compound, functional, electronic DOS at the Fermi energy [per eV per atom]
D019 MoCo₃, DFT (r2SCAN), 0.69